Calculated properties

LDA predicts that Ta3Li2 (I4/mmm) has a volume of the conventional unit cell of 166.7 Å³, a number of atoms in the cell of 10 and a volume per atom of 16.67 Å³.
r2SCAN gives Zr7Nb2N9 (Fm-3m, #225) a conventional cell volume (Z = 12) of 2538 Å³.
r2SCAN predicts that Mg2SiO4 (Cmc2_1, #36) has a volume of the unit cell (Z = 4) of 242.8 Å³.
HSE06 predicts that Cu2IrMg (P4/mmm, #123) has a unit cell volume (Z = 1) of 53.96 Å³.
LDA predicts that ZrPd2O6 (P-31m, #162) has a volume of the unit cell of 98.34 Å³ and a number of formula units Z of 1.
r2SCAN gives Ti5Pd5Cu2 (C2/m, #12) a volume of the conventional unit cell of 356.9 Å³, a number of atoms in the cell of 24 and a volume per atom of 14.87 Å³.
r2SCAN gives KLiPdO2 (C2/m) a unit-cell volume (Z = 4) of 315.3 Å³.
r2SCAN predicts that Mg7Cd3Zn2As8 (Pmm2) has a volume of the conventional unit cell (40 atoms) of 946.8 Å³ and a volume per atom of 23.67 Å³.
SCAN gives KRbSn2O3 (R-3m, #166) a cell volume (hexagonal axes, 21 atoms) of 464.1 Å³.
LDA predicts that BaSn5 (P6/mmm, #191) has a unit cell volume (6 atoms) of 168.4 Å³.
r2SCAN gives ilmenite FeTiO3 (R-3) a volume of the unit cell (hexagonal axes, 30 atoms) of 308.4 Å³.
PET-OMAD-S+D3(BJ) (machine-learned potential) predicts that Ga3AlP3As (R3m, #160) has a cell volume V (hexagonal axes) of 485.4 Å³ and a number of formula units Z of 3.
PET-OMat-S (machine-learned potential) gives rock-salt YAs (Fm-3m) a volume of the unit cell of 198.2 Å³, a number of formula units Z of 4 and a volume per atom of 24.77 Å³.
r2SCAN+rVV10 predicts that Cs2HgGeTe4 (I-42m, #121) has a unit cell volume (Z = 2) of 604.6 Å³.
PET-OMat-S (machine-learned potential) predicts that GeSnC2 (P3m1) has a volume of the unit cell (16 atoms) of 236.8 Å³ and a volume per atom of 14.80 Å³.
HSE06 predicts that Ba2AuN (R-3m, #166) has a conventional cell volume (hexagonal axes) of 343.2 Å³ and a number of atoms in the cell of 12.
LDA predicts that Sc6Bi2PS3 (C2/m, #12) has a cell volume V of 470.0 Å³ and a number of atoms in the cell of 24.
r2SCAN+SOC predicts that Ta2VW3 (P4/mmm) has a unit cell volume (6 atoms) of 96.23 Å³.
r2SCAN+rVV10 predicts that CsPSe4 (C2/m, #12) has a cell volume V of 964.8 Å³, a number of formula units Z of 4 and a volume per atom of 40.20 Å³.
PBEsol gives Cd4HgSSeTe3 (Cm, #8) a cell volume V of 617.2 Å³, a number of formula units Z of 2 and a volume per atom of 30.86 Å³.
PET-OMAD-S+D3(BJ) (machine-learned potential) predicts that AgIn5Se8 (P-42m) has a volume of the unit cell (Z = 1) of 368.4 Å³ and a volume per atom of 26.32 Å³.
r2SCAN gives ScAl2N3 (P3m1, #156) a cell volume (36 atoms) of 389.2 Å³.
r2SCAN predicts that Ce4N3F (Cmmm, #65) has a unit cell volume of 264.3 Å³ and a number of formula units Z of 2.
r2SCAN gives NdRu2Si2 (I4/mmm, #139) a unit cell volume of 172.9 Å³ and a number of atoms in the cell of 10.